First-principles data

formula  symmetry  method  result
C20H25NO4  P1  r2SCAN+rVV10  distance to the next valence band 0.14 eV
KTlPdCl3Br  Pm  PET-OMat-S (machine-learned potential)  volume 33.0 Å³/atom